DFT-PBEsol run on La3BiO3 (C2/m) finished: cell volume = 611.7 Å³, number of formula units Z = 4, volume per atom = 21.85 Å³
DFT (r2SCAN) run on K5BiMoO4 (P-42m) finished: volume of the conventional unit cell = 328.4 Å³, number of atoms in the cell = 11, volume per atom = 29.85 Å³
r²SCAN+rVV10 run on mercury cadmium telluride (HgCdTe2) (R3m) finished: unit cell volume (hexagonal axes) = 416.0 Å³, number of atoms in the cell = 12, volume per atom = 34.67 Å³
DFT (r2SCAN) run on HgPdP2O7 (C2/c) finished: volume of the conventional unit cell = 611.2 Å³, number of atoms in the cell = 44, volume per atom = 13.89 Å³